{"formula": "Cu2NiS3", "sg": "Cc", "xc": "DFT-r2SCAN", "energy of formation [eV/atom]": -0.34}